Calculated properties

ordered Hf$_{0.25}$Zr$_{0.75}$O$_2$ (space group I$\bar{4}$2m), substitutional aluminum impurity at the hafnium site | HSE06 (remark: further charges may be stable) | (+/3+) transition level above the valence band: 1.03 eV | (+/3+) transition level below the conduction band: 4.81 eV | (−/+) transition level above the valence band: 1.51 eV | (−/+) transition level below the conduction band: 4.33 eV
germanium antimonide (space group C2/m) | r2SCAN+rVV10 | bulk elastic modulus: 32 GPa
ZnAu$_{11}$La (space group C2/m) | r2SCAN | reflectivity (450 nm): 48 % | reflectivity (550 nm): 65 % | reflectivity (633 nm): 68 % | reflectivity (650 nm): 69 %
InAu$_3$Sc$_4$ (space group R$\bar{3}$m) | r2SCAN | shortest Sc–Au bond length: 2.83 Å | shortest Sc–In bond length: 3.02 Å
Hf3RhIrCuAl3 (space group P-6) | r2SCAN | principal EFG component V$_{zz}$ at the Rh site: 15.8 ×10²¹ V/m² | EFG asymmetry (Rh): 0.00
Bi$_{16}$Pt$_{11}$I$_6$ (space group P42$_1$2) | r2SCAN+rVV10 | average volume per atom: 27.6 Å³/atom
SnCuPt$_4$(100) surface (space group C2/m), slab thickness = 8.8 Å | HSE06 | E$_{vac}$ − E$_F$: 5.08 eV
ordered Cd$_{0.5}$Hg$_{0.5}$Se (space group P3m1) | LDA | average volume per atom: 27.3 Å³/atom
monoclinic HfO2 (space group P21/c), vacancy of Hf next to a vacancy of O | PBE0 (remark: the host may rearrange around v_Hf–v_O(+1); the host may rearrange around v_Hf–v_O(0)) | (0/+) donor level above the valence band: 1.81 eV
Nb$_3$MgSr$_4$O$_{12}$ (space group Im$\bar{3}$m) | r2SCAN (remark: metallic, and in good metals electrons carry most of the heat) | K/μ: 1.76 | longitudinal sound velocity: 7.28 km s⁻¹ | shear-wave speed c$_s$: 4.14 km s⁻¹ | Debye sound velocity v$_D$: 4.60 km s⁻¹ | Θ$_D$: 584 K | minimum phonon thermal conductivity: 1.6 W/m·K
RbNa2BO3 (space group Pmmn), electrons | HSE06+SOC | S at carrier concentration 1e+18 cm⁻³ and T = 600 K: -485 uV/K | S at carrier concentration 1e+19 cm⁻³ and T = 600 K: -290 uV/K | S at carrier concentration 1e+20 cm⁻³ and T = 600 K: -118 uV/K
Rb2Na2BaSb2 (space group R-3m) | r2SCAN+rVV10 | average volume per atom: 37.0 Å³/atom
Sr2Ti6O13 (space group C2/m) | r2SCAN+U | slope of ln(magnetic moment) vs. ln(volume): 1.82 | hydrostatic bulk modulus: 126 GPa
Ga$_3$Al$_5$P$_4$As$_4$ (space group Cm) | r2SCAN | heat of formation: -0.36 eV/atom
Na4TaNb3N8 (space group R-3m) | r2SCAN | ab-plane effective electron mass: 0.61 mₑ | electron effective mass along [001]: 1.3 mₑ
BaPd2In (space group P63/mmc) | r2SCAN | imaginary part of the interband dielectric function at 3 eV: 6.1 | imaginary part of the interband dielectric function at 5 eV: 4.1
Sc5PS5 (space group C2/m) | r2SCAN | N(E$_F$): 0.30 per eV per atom
AgY$_5$S$_8$ (space group I$\bar{4}$) | r2SCAN | theoretical smallest valence-to-conduction band separation at the same k-point: 2.31 eV
half-Heusler RhThSb | r2SCAN+rVV10 | average vibrational frequency of the thorium atoms: 107 1/cm | average vibrational frequency of the rhodium atoms: 108 1/cm | average vibrational frequency of the antimony atoms: 129 1/cm
AlBiS$_3$ (space group P2$_1$/c) | r2SCAN and r2SCAN+rVV10 | electronic dielectric constant: 7.39 | ionic dielectric constant ε$_{ion}$: 13.7 | refractive index: 2.72 | birefringence: 0.283 | sub-bandgap reflectance: 0.214 | α$_e$: 19.2 Å³ per formula unit
Hf$_4$C$_2$Se (space group R$\bar{3}$m) | r2SCAN | imaginary part of the interband dielectric function at 0.5 eV: 1.6 | imaginary part of the interband dielectric function at 0.75 eV: 12 | imaginary part of the interband dielectric function at 1 eV: 31 | imaginary part of the interband dielectric function at 1.25 eV: 31 | imaginary part of the interband dielectric function at 1.5 eV: 28 | imaginary part of the interband dielectric function at 2 eV: 16
InAgBaSe$_3$ (space group P2$_1$/m) | r2SCAN+rVV10 | Ag 4d electron count per atom (filled states): 9.8 | band center ε_4d − E$_{VBM}$ of occupied Ag states: -3.88 eV | Ba 5p electron count per atom (filled states): 6.0 | band center ε_5p − E$_{VBM}$ of occupied Ba states: -13.05 eV | In 5s electron count per atom (filled states): 1.0 | band center ε_5s − E$_{VBM}$ of occupied In states: -6.02 eV
MgZnS2 (space group Pmn21) | HSE06 | theoretical electronic band gap: 3.89 eV
nitrogen (space group Immm), under 1.5 GPa | r2SCAN | conduction-band effective mass: 1.79 mₑ
Sn$_3$TaS$_2$Se$_6$ (space group P3m1), neutral tantalum vacancy, relative to the pure elements, supercell of 48 atoms | r2SCAN (remark: doubtful: it includes the strain energy of another functional's geometry) | formation enthalpy: 2.73 eV
Sc2CoAu (space group P4/mmm) | r2SCAN | bulk elastic modulus: 110 GPa
BaPtSn3 (space group I4mm) | r2SCAN | TCR at 300 K: 0.35 % per K | ρ(77 K): 4.4 μΩ-cm | electrical resistivity ρ at 300 K of a 8 nm wire oriented along the most favourable of the three axes: 42 μΩ-cm | electronic mean free path λ at T = 300 K weighted by contribution to the current: 11 nm | Drude relaxation time at 300 K: 12 fs | electron thermal conductivity k$_e$ at 300 K (WF law): 34 W/m·K
Nb$_2$Mg$_3$O$_8$ (space group Cmce), interstitial hydrogen atom | DD-RSH-CAM | (0/+) donor level above the valence band: 5.80 eV | (0/+) donor level below the conduction band: 2.15 eV | (−/0) acceptor level above the valence band: 5.90 eV | (−/0) acceptor level below the conduction band: 2.05 eV
HgCu$_2$GeTeSe$_3$(110) surface (space group Cm), outermost layer Hg, subsurface Te | r2SCAN+rVV10 | E$_{vac}$ − E$_F$: 4.94 eV
TbCeNa$_2$Se$_4$ (space group P2/m) | r2SCAN+rVV10 (remark: 4f levels left out) | ΔE$_{hull}$: 5 meV/atom | density ρ: 5.21 g/cm³ | M$_{tot}$ (excl. Tb 4f): 1 μB per formula unit
cubic antiperovskite Ca$_3$AsN | r2SCAN+rVV10 | magnetic moment per atom: 0.00 Bohr magnetons per atom
BaPuP$_2$O$_8$ (space group C2/m) | r2SCAN+U | theoretical smallest valence-to-conduction band separation at the same k-point: 1.81 eV | theoretical band gap with SOC: 1.90 eV